| formula | symmetry | functional | result |
|---|---|---|---|
| MgSiP2 | Pna21 | DFT (PBEsol) | volume of the unit cell 333.4 Å³; number of atoms in the cell 16 |
| Sc2NO | #15 | DFT (r2SCAN) | volume of the unit cell 357.1 Å³; number of atoms in the cell 32 |
| Zr5Ti4N10 | #2 | DFT (r2SCAN) | volume of the unit cell (Z = 1) 215.7 Å³ |
| TaVH4 | I41/amd | DFT (r2SCAN) | volume of the unit cell (Z = 4) 170.2 Å³ |
| Mg2Hg5S7 | #160 | hybrid DFT (HSE06) | volume of the unit cell (hexagonal axes) 1050 Å³; number of atoms in the cell 42 |
| AuCu2GaTe4 | #25 | DFT (PBEsol) | volume of the unit cell 213.2 Å³; number of formula units Z 1; volume per atom 26.66 Å³ |
| FeB-type HfSi | Pnma | PET-MAD-S 1.6 (machine-learned potential) | volume of the unit cell 135.5 Å³; number of formula units Z 4 |
| K6Au4BrCl | #139 | DFT (r2SCAN) | volume of the unit cell 720.1 Å³; number of formula units Z 2; volume per atom 30.00 Å³ |
| Ga2InBN4 | P3m1 | rev-vdW-DF2 | volume of the unit cell 84.14 Å³; number of formula units Z 1 |
| TiZr3Ga2 | #42 | MACE-MPA-0 (machine-learned potential) | volume of the unit cell 467.3 Å³; number of formula units Z 4 |
| Ba4Sr2Bi2O11 | #1 | DFT (r2SCAN) | volume of the unit cell 337.1 Å³; number of atoms in the cell 19; volume per atom 17.74 Å³ |
| Cd2(PO4)(OH) | P-1 | r2SCAN+rVV10 | volume of the unit cell (18 atoms) 229.3 Å³; volume per atom 12.74 Å³ |
| GaAl3P2Sb2 | R3m | DFT (PBEsol) | volume of the unit cell (hexagonal axes) 588.6 Å³; number of formula units Z 3 |
| zinc germanium diarsenide | #115 | DFT (PBE) | volume of the unit cell 94.00 Å³; number of atoms in the cell 4; volume per atom 23.50 Å³ |
| WMn2Sn | Fm-3m | DFT (PBE) | volume of the unit cell 226.4 Å³; number of formula units Z 4 |
| CuGaAl | #129 | PET-OMat-S (machine-learned potential) | volume of the unit cell (6 atoms) 97.24 Å³ |
| Zn3Sb2P4 | #4 | r2SCAN+rVV10 | volume of the unit cell (72 atoms) 1657 Å³ |
| MnCo3Fe6Ni6 | #107 | DFT (r2SCAN) | volume of the unit cell (32 atoms) 362.2 Å³ |
| Cs2CuTlF6 | #225 | DFT (r2SCAN) | volume of the unit cell 739.7 Å³; number of formula units Z 4 |
| La2NiCuGe2 | #187 | SOGGA | volume of the unit cell 124.4 Å³; number of atoms in the cell 6 |
| Heusler Co2FeIn | Fm-3m | SevenNet-0 (machine-learned potential) | volume of the unit cell (Z = 4) 212.5 Å³ |
| Ba2MnIrO6 | #164 | r2SCAN+U | volume of the unit cell 142.8 Å³; number of atoms in the cell 10 |
| BaZnPb6 | #123 | HISS+SOC | volume of the unit cell 266.0 Å³; number of atoms in the cell 8 |
| CsZn4Sb3 | #215 | DFT (r2SCAN) | volume of the unit cell 259.4 Å³; number of formula units Z 1 |
| SrAu4Ge2 | #12 | DFT (r2SCAN) | volume of the unit cell (14 atoms) 301.4 Å³ |
| Mo3Ge2Si4 | #139 | SevenNet-0 (machine-learned potential) | volume of the unit cell 255.7 Å³; number of atoms in the cell 18; volume per atom 14.21 Å³ |
| Sc2Pt9Ga | #123 | HISS | volume of the unit cell (Z = 1) 182.9 Å³ |
| Ga3Se2S2 | #12 | r2SCAN+rVV10 | volume of the unit cell (14 atoms) 273.0 Å³ |
| Li3PtPd8 | #166 | PET-OMAD-S (machine-learned potential) | volume of the unit cell (hexagonal axes) 594.1 Å³; number of atoms in the cell 36; volume per atom 16.50 Å³ |
| SrYRu2Si2 | #99 | PET-OMat-S (machine-learned potential) | volume of the unit cell 130.0 Å³; number of atoms in the cell 6; volume per atom 21.67 Å³ |
| gallium antimonate | #152 | DFT-LDA | volume of the unit cell 252.7 Å³; number of formula units Z 3; volume per atom 14.04 Å³ |
| HfScNbB6 | #187 | DFT (r2SCAN) | volume of the unit cell (9 atoms) 86.45 Å³ |